Within r2SCAN, Ti2MnCu (P4/mmm) is found to have an imaginary part of the interband dielectric function at 0.5 eV of 44, an imaginary part of the interband dielectric function at 0.75 eV of 24, an imaginary part of the interband dielectric function at 1 eV of 30, an imaginary part of the interband dielectric function at 1.25 eV of 25, an imaginary part of the interband dielectric function at 1.5 eV of 23 and an imaginary part of the interband dielectric function at 2 eV of 13.
Within r2SCAN+rVV10 with HSE06 band edges, Cmcm SrSn(010) on I4/mcm CsN3(101) (remark: this method failed a lab check: a barrier's change between two metals on one substrate) is found to have an n-type Schottky barrier of 0.482 eV and a p-type Schottky barrier of 4.92 eV.
CoSnSb (F4̄3m, #216) was studied in r2SCAN, where its Co 3d orbital occupancy per atom equals 8.1, its band center ε_3d − EF of occupied Co states equals -1.74 eV, its Sn 5s orbital occupancy per atom equals 1.5, its band center ε_5s − EF of occupied Sn states equals -7.84 eV, its Sn 5p orbital occupancy per atom equals 2.6 and its band center ε_5p − EF of occupied Sn states equals -4.29 eV.
Within r2SCAN+SOC, BaPtZnIn (R3m, #160) (-0.75% uniaxial deformation along [0001]) is found to have a density of states N(E) averaged over approximately EF ± 0.2 eV of 0.435 states/eV per atom, an average electron speed at the Fermi level of 5.054 10⁵ m/s, a strain energy of 0.309 meV per atom and a σ (uniaxial, tension positive) of -0.445 GPa.
Within r2SCAN, Hf2ZnC (R3m) is found to have a Drude plasma frequency of 3.98 eV, a root-mean-square Fermi velocity of 3.79 ×10⁵ m/s, a ρλ of 13.6 ×10⁻¹⁶ Ω m², a lowest plasma frequency ωp of 2.56 eV, a ħω_p (max) of 4.52 eV and a ρλ along the most favorable axis of 11.2 ×10⁻¹⁶ Ω m².
a (114)-oriented RuBe₃ surface (I4/mmm, #139) was studied in r2SCAN, where its surface energy γ equals 2.66 J/m².
NaCuS (P6₃/mmc, #194) was studied in r2SCAN, where its directionally averaged hole effective mass (harmonic mean) equals 0.299 m_e.
Sr2Ag2AsPO8 (Amm2) (+2% uniaxial strain along [010]) was studied in HSE06+BSE, where its lowest direct exciton binding energy equals 0.883 eV and its index of refraction at 589 nm (excitons included) equals 1.863.